Calculated properties

Mg6In2N [Fm-3m] by DFT-PBEsol → cell volume (36 atoms) 686.4 Å³
ZnCdO2 [P-6m2, no. 187] by DFT (LDA) → unit-cell volume 52.45 Å³, number of atoms in the cell 4
ZrCrN2 [P4/mmm, no. 123] by DFT-r2SCAN → volume of the conventional unit cell 43.68 Å³, number of atoms in the cell 4
HfTi2S4Se2 [P-3m1, no. 164] by r2SCAN+D3(BJ) → cell volume (Z = 1) 190.5 Å³
ScFeIrRh [F-43m, no. 216] by PET-OMat-S (machine-learned potential) → volume of the unit cell 244.0 Å³, number of formula units Z 4
TaNb5Mo6 [Immm] by DFT-r2SCAN → unit cell volume 400.4 Å³, number of atoms in the cell 24
Cd2ZnS2Se [P3m1, no. 156] by DFT-PBE → unit-cell volume (6 atoms) 151.5 Å³
InAlP2 [I-42d, no. 122] by DFT-r2SCAN → conventional cell volume (16 atoms) 365.9 Å³
Fe3PtPd2 [P4/mmm] by PET-OMat-S (machine-learned potential) → unit-cell volume 83.15 Å³, number of formula units Z 1
SrTa2V2O11 [Cm, no. 8] by DFT-r2SCAN → unit cell volume 477.1 Å³, number of atoms in the cell 32
MoNi4 [I4/m] by DFT-PBEsol → unit cell volume 112.2 Å³, number of atoms in the cell 10
CdZnTe2 [P3m1, no. 156] by DFT (LDA) → cell volume 121.9 Å³, number of formula units Z 1
BaAlGeH [P3m1, no. 156] by DFT-r2SCAN → unit cell volume 86.74 Å³, number of atoms in the cell 4
PdAsN [P213, no. 198] by DFT-PBEsol → conventional cell volume (12 atoms) 157.9 Å³
Mo3Al5 [Cmmm] by DFT-r2SCAN → volume of the conventional unit cell 239.8 Å³, number of formula units Z 2, volume per atom 14.98 Å³
Zr3CoRh2Cu3Si6 [F222] by DFT-r2SCAN → unit cell volume 865.3 Å³, number of atoms in the cell 60